r2SCAN+rVV10 predicts that MgHg₂S₃ (#44) has a shortest Mg–S distance of 2.44 Å and a shortest Hg–S distance of 2.55 Å.
r2SCAN predicts that Sc₆PtAg₅ (#71) has a Sc 3d PDOS per atom integrated over occupied states of 1.8, an occupied Sc 3d band centre relative to EF of -1.96 eV, a Pt 5d PDOS per atom integrated over occupied states of 9.0, an occupied Pt 5d band centre relative to EF of -3.80 eV, an Ag 4d PDOS per atom integrated over occupied states of 9.7 and an occupied Ag 4d band centre relative to EF of -5.39 eV.
HSE06 gives a S antisite on the Zn site (S_{Zn}) in Zn₄BeS₅ (#119) (Wyck. 4e, frac. coords [0, 0, 0.41]) a (−/2−) CTL above the VBM of 1.98 eV and a (−/2−) CTL below the CBM of 1.78 eV.
r2SCAN gives Hf₃Pd₂Al₄ (#12) a CIELAB lightness L* of 76, a CIE 1976 a* coordinate of 0.00, a CIELAB b* (+ yellow, − blue) of 5 and a chroma C* of 5.
PET-OMAD-S (machine-learned potential) gives CoGe (Pnma) (-1% biaxial strain in the (010) plane) a minimum optical phonon frequency ω_min at the Γ point (imaginary modes negative) of 108.3 cm-1.
r2SCAN predicts that Zr₉Ta₄Pt (#194) has an ε2 at 0.5 eV excluding the intraband (Drude) term of 109, an ε2 at 0.75 eV excluding the intraband (Drude) term of 73, an ε2 at 1 eV excluding the intraband (Drude) term of 61, an ε2 at 1.25 eV excluding the intraband (Drude) term of 43, an ε2 at 1.5 eV excluding the intraband (Drude) term of 29 and an ε2 at 2 eV excluding the intraband (Drude) term of 20.
r2SCAN gives SrLa₂ZrO₆ (#146) an O 2p PDOS per atom integrated over occupied states of 4.9 and an occupied O 2p band center relative to the valence band maximum of -1.37 eV.
HSE06 gives Ba₂CuAgN (#123) a K0 of 48 GPa.